Formula & Symmetry & Functional & HSE06 density-of-states hole mass m_dh [m₀] \\
\hline
GeSiAs2 & R3m & HSE06 with spin-orbit coupling where it matters, at 300 K & 0.39 \\